Computed values

r2SCAN run on CGe₃Pb₂ (space group #8) finished: shortest distance from Ge to its first shell of neighbours = 1.966 Å, longest distance from Ge to its first shell of neighbours = 2.756 Å